PbZnTe$_2$ (I$\bar{4}$2d, no. 122) | PET-OMAD-S (machine-learned potential) | volume of the unit cell (Z = 4) 565.8 Å³
In4Au8Bi3Sb (Fmm2) | r²SCAN | volume of the unit cell (Z = 4) 1533 Å³ | volume per atom 23.95 Å³
YScAu$_4$ (C2/m, no. 12) | PBEsol | volume of the unit cell (Z = 2) 228.4 Å³ | volume per atom 19.03 Å³
SrLaAlTiO$_6$ (P4bm, no. 100) | r²SCAN | volume of the unit cell (20 atoms) 228.2 Å³
InAgS (Cmme, no. 67) | PBE | volume of the unit cell (Z = 4) 383.8 Å³
BaAgTe$_2$ (C2/c, no. 15) | r²SCAN | volume of the unit cell (32 atoms) 1035 Å³ | volume per atom 32.34 Å³
MoRh (R$\bar{3}$m, no. 166) | PET-OMAD-S (machine-learned potential) | volume of the unit cell (hexagonal axes, Z = 3) 85.88 Å³ | volume per atom 14.31 Å³
Ag3BiS4 (I-42m) | HSE06 | volume of the unit cell (16 atoms) 405.4 Å³
HgZn$_7$Te$_8$ (F$\bar{4}$3m, no. 216) | r2SCAN+rVV10 | volume of the unit cell 1853 Å³ | number of formula units Z 4 | volume per atom 28.95 Å³
BaZr$_2$F$_{10}$ (P2$_1$/c, no. 14) | PBE0 | volume of the unit cell 933.4 Å³ | number of formula units Z 4 | volume per atom 17.95 Å³
TaNb$_2$N$_3$ (R32, no. 155) | r²SCAN | volume of the unit cell (hexagonal axes, 18 atoms) 195.0 Å³
BaMnGe3O9 (P-6c2) | PBE+U | volume of the unit cell 412.2 Å³ | number of atoms in the cell 28 | volume per atom 14.72 Å³
B2Se3 (R-3c) | rev-vdW-DF2 | volume of the unit cell (hexagonal axes, 30 atoms) 632.1 Å³
SrMg3Ge2 (C2/m) | r²SCAN | volume of the unit cell (Z = 6) 837.4 Å³
HfZr$_2$C$_3$ (C2/m, no. 12) | r²SCAN | volume of the unit cell (24 atoms) 309.1 Å³ | volume per atom 12.88 Å³
Sc$_3$Te$_2$Se$_2$ (C2/m, no. 12) | r²SCAN | volume of the unit cell (Z = 2) 360.2 Å³ | volume per atom 25.73 Å³